Computed values

Within r²SCAN, SrBa$_2$Ge$_2$ in P2$_1$/c, no. 14 is found to have a unit cell volume (Z = 10) of 1795 Å³.

Within PBEsol, SiGe$_3$ in P3m1, no. 156 is found to have a unit cell volume of 177.3 Å³ and a number of formula units Z of 2.

Ir$_2$Ru$_3$Si$_5$ in C2/m, no. 12 was studied in r²SCAN, where its volume of the unit cell equals 256.2 Å³ and its number of formula units Z equals 2.

Ni2FeSe2 in C2 was studied in r²SCAN, where its volume of the unit cell (10 atoms) equals 156.2 Å³.

FeMg$_3$Ca$_4$Si$_8$O$_{24}$ in P1, no. 1 was studied in r2SCAN+U, where its unit cell volume equals 442.8 Å³, its number of atoms in the cell equals 40 and its volume per atom equals 11.07 Å³.

NaCs$_3$Te$_2$ in Cmcm, no. 63 was studied in PBEsol, where its cell volume equals 1155 Å³, its number of atoms in the cell equals 24 and its volume per atom equals 48.11 Å³.

Cd$_6$S$_4$TeSe in C222, no. 21 was studied in r²SCAN, where its unit-cell volume (Z = 2) equals 658.3 Å³.

Mg$_2$Si$_2$PSb$_3$ in C2, no. 5 was studied in r²SCAN, where its unit-cell volume (16 atoms) equals 440.3 Å³ and its volume per atom equals 27.52 Å³.

Pd$_3$NbMg$_2$ in P4/mmm, no. 123 was studied in HSE06, where its volume of the unit cell equals 94.39 Å³, its number of formula units Z equals 1 and its volume per atom equals 15.73 Å³.

Sn$_2$TaS$_3$TeSe$_2$ in Cm, no. 8 was studied in r2SCAN+D3(BJ), where its cell volume equals 455.1 Å³, its number of atoms in the cell equals 18 and its volume per atom equals 25.28 Å³.

Within LDA, Al2TeSe in P3m1 is found to have a unit-cell volume (8 atoms) of 213.7 Å³.

Pd$_2$Pt$_2$GeSi in Cm, no. 8 was studied in r²SCAN, where its conventional cell volume (24 atoms) equals 382.9 Å³.